Formula; Space group; Method; Calculated band gap [eV]
LaY4Sb5; Immm; r2SCAN+rVV10; 0.00